Calculated properties

## IrPt (Pm-3m)
PBE results
conventional cell volume (2 atoms): 30.71 Å³
volume per atom: 15.35 Å³

## InB2N2Sb (No. 156)
rev-vdW-DF2 results
unit cell volume: 73.20 Å³
number of formula units Z: 1
volume per atom: 12.20 Å³

## MgPd2Ga2 (C2/c)
r2SCAN results
volume of the unit cell (Z = 4): 320.4 Å³

## rock salt magnesium selenide (No. 225)
r2SCAN results
cell volume V (8 atoms): 163.9 Å³
volume per atom: 20.48 Å³

## intermetallic AuCuSn2 (No. 164)
PET-MAD-S 1.6 (machine-learned potential) results
unit-cell volume: 82.83 Å³
number of formula units Z: 1

## intermetallic BaLa2Pt9 (No. 166)
r2SCAN results
unit-cell volume (hexagonal axes): 707.8 Å³
number of atoms in the cell: 36

## Li2S·5H2O (Cmcm)
r2SCAN+rVV10 results
unit cell volume: 573.8 Å³
number of formula units Z: 4

## intermetallic Ti2NbGa3 (No. 65)
r2SCAN results
volume of the conventional unit cell: 188.3 Å³
number of formula units Z: 2
volume per atom: 15.69 Å³

## YCu6Al6 (Immm)
r2SCAN results
volume of the conventional unit cell: 370.8 Å³
number of formula units Z: 2

## MnVF5 (manganese vanadium fluoride) (No. 15)
r2SCAN+U results
unit cell volume: 371.6 Å³
number of formula units Z: 4

## Sn2GeGa (Cm)
PET-MAD-S 1.6 (machine-learned potential) results
cell volume V (8 atoms): 183.7 Å³
volume per atom: 22.96 Å³

## SnCa2S2O2 (No. 55)
r2SCAN results
unit cell volume (Z = 2): 253.6 Å³

## MgZnO2 (magnesium zinc oxide) (No. 115)
r2SCAN results
volume of the unit cell (4 atoms): 47.20 Å³

## Ag2AuPS4 (C2)
r2SCAN+rVV10 results
unit cell volume: 341.4 Å³
number of atoms in the cell: 16

## Mg3HgO4 (magnesium mercury oxide) (No. 65)
r2SCAN results
cell volume: 171.8 Å³
number of formula units Z: 2

## KB5C (No. 129)
PBE results
unit cell volume (Z = 2): 141.4 Å³

## Ti2HfCN2 (Immm)
PBE results
unit cell volume (12 atoms): 127.2 Å³

## spinel nickel cobalt sulfide
PBEsol results
unit cell volume: 776.9 Å³
number of atoms in the cell: 56

## Zn3CdSe3Te (No. 156)
HSE06 results
volume of the unit cell (8 atoms): 207.7 Å³

## Ba3ScInN4 (barium scandium indium nitride) (No. 15)
r2SCAN+rVV10 results
unit cell volume: 3385 Å³
number of formula units Z: 16
volume per atom: 23.51 Å³

## L10 FePt (No. 123)
SevenNet-0 (machine-learned potential) results
unit cell volume (Z = 1): 28.10 Å³

## intermetallic ZnAl3 (No. 12)
HSE12s+SOC results
volume of the unit cell: 129.5 Å³
number of formula units Z: 2
volume per atom: 16.19 Å³

## TaCo2B (tantalum cobalt boride) (No. 14)
HSE06 results
cell volume: 167.2 Å³
number of atoms in the cell: 16

## Ge2C (I-4m2)
SevenNet-0 (machine-learned potential) results
remark: doubtful: it relaxed to a cell whose proportions differ from the given one's by over 8%
volume of the unit cell (Z = 4): 181.4 Å³
volume per atom: 15.12 Å³